PET-MAD-S 1.6 (machine-learned potential) gives YSc2Se [R3m] a bulk modulus B0 of 58 GPa.
r2SCAN+rVV10 shifted to the HSE06 gap gives SnIn2GeBr6 [P4mm] a calculated absorption onset relative to the band gap of 0.04 eV, an E_onset (direct absorption, α = 10/μm) of 2.04 eV, an α at 589 nm (direct transitions only) of 11 per μm and a η_max of an ideal 0.5 μm thick solar cell (direct transitions only) of 29.6 %.